Computed values

Crystal, Space group, Functional, Result
Sr2InTiS5, Cmc21, r2SCAN meta-GGA, bandwidth of the spin-wave dispersion 58 meV
magnesium iron phosphide (MgFe4P12), "Im-3, cubic", r2SCAN meta-GGA, bandwidth of the spin-wave dispersion 116 meV
Ti5NbSb2, P-4m2, r2SCAN meta-GGA, bandwidth of the spin-wave dispersion 344 meV
cobalt nickel silicide (CoNiSi), "Pnma, orthorhombic", r2SCAN meta-GGA, bandwidth of the spin-wave dispersion 187 meV
Sc2IrAl3 intermetallic, "P63/mmc, hexagonal", r2SCAN meta-GGA, bandwidth of the spin-wave dispersion 205 meV
rubidium thallium manganese iodide (RbTl2MnI6), "P1, triclinic", r2SCAN meta-GGA, bandwidth of the spin-wave dispersion 21 meV
barium manganese gallium sulfide (Ba2MnGaS5), "Cmc21, orthorhombic", r2SCAN+rVV10, bandwidth of the spin-wave dispersion 24 meV; minimum spin-wave velocity 0.63 km/s
silver nickel oxide (Ag2NiO2), "C2/m, monoclinic", r2SCAN meta-GGA, bandwidth of the spin-wave dispersion 87 meV
Y2Zr3Ga4 intermetallic, "P21/c, monoclinic", r2SCAN meta-GGA, bandwidth of the spin-wave dispersion 337 meV
ZrTaRu2, Fm-3m, r2SCAN meta-GGA, bandwidth of the spin-wave dispersion 296 meV